First-principles data

| Crystal | Symmetry | Theory | Remark | Result |
|---|---|---|---|---|
| Y<sub>2</sub>Ni<sub>4</sub>Ga<sub>3</sub>Sn | No. 115 | r2SCAN meta-GGA | - | conventional cell volume (10 atoms) 167.3 Å³ |
| K<sub>2</sub>CuMnFeS<sub>4</sub> | No. 93 | r2SCAN meta-GGA | - | conventional cell volume (18 atoms) 389.2 Å³ |
| Y<sub>2</sub>SSe<sub>2</sub> | No. 12 | PET-MAD-S 1.6 (machine-learned potential) | - | conventional cell volume 553.5 Å³; number of atoms in the cell 20 |
| marcasite-type iron diphosphide | - | r2SCAN meta-GGA | - | conventional cell volume 75.42 Å³; number of formula units Z 2; volume per atom 12.57 Å³ |
| V5Si3 | I4/mcm | r2SCAN meta-GGA | - | conventional cell volume (32 atoms) 410.6 Å³ |
| Y<sub>2</sub>NaAgS<sub>4</sub> | No. 6 | PET-OMat-S (machine-learned potential) | - | conventional cell volume 191.4 Å³; number of formula units Z 1 |
| Fe2TiO4 | Imma | HSE06+D3 | D3 may have made this false | conventional cell volume (Z = 4) 302.7 Å³; volume per atom 10.81 Å³ |
| ordered Mg<sub>0.25</sub>Cd<sub>0.75</sub>Te | No. 38 | r²SCAN+rVV10 | - | conventional cell volume (16 atoms) 548.5 Å³ |
| BaAu2P4 | I4/mmm | r2SCAN meta-GGA | - | conventional cell volume 304.2 Å³; number of atoms in the cell 14; volume per atom 21.73 Å³ |
| ordered GaBr<sub>2</sub>I<sub>0.5</sub>Cl<sub>0.5</sub> | No. 8 | MACE-MPA-0+D3(BJ) (machine-learned potential) | - | conventional cell volume 458.3 Å³; number of atoms in the cell 16; volume per atom 28.65 Å³ |
| ordered PdSe<sub>0.5</sub>S<sub>0.5</sub> | No. 77 | r²SCAN+rVV10 | - | conventional cell volume (16 atoms) 296.0 Å³ |
| tetragonal bismuth oxybromide | No. 129 | r2SCAN meta-GGA | - | conventional cell volume 131.6 Å³; number of formula units Z 2 |